First-principles data

compound & space group & functional & result \\
\hline
In$_{2}$AlPN$_{4}$ & Pm & DFT (PBEsol) & cell volume V (Z = 1) 111.0 Å³ \\
ZrMoN$_{2}$ & R-3m & DFT (PBEsol) & volume of the conventional unit cell (hexagonal axes, 12 atoms) 130.4 Å³ \\
WReTe2 & P-6 & r2SCAN+rVV10 & volume of the conventional unit cell 323.9 Å³; number of formula units Z 3 \\
Co2NiAl5 & I4mm & SevenNet-0 (machine-learned potential) & unit-cell volume (16 atoms) 202.3 Å³; volume per atom 12.64 Å³ \\